Simulation summary

When Mg on Ga's site in GaAl2P3 in Cc is calculated with a hydrogen-like model (on r²SCAN's band mass) (remark: a hydrogen-like estimate), the acceptor ionisation energy (EA − EV) is 0.08 eV and the distance of the deepest charge transition level from the closer band edge is 0.08 eV.
When substitutional lithium on the cadmium site in ordered CdSe0.2S0.8 in R3m, rhombohedral is calculated with a hydrogen-like model (on r²SCAN+rVV10's band mass) (remark: a hydrogen-like estimate), the acceptor ionisation energy (EA − EV) is 0.14 eV and the distance of the deepest charge transition level from the closer band edge is 0.14 eV.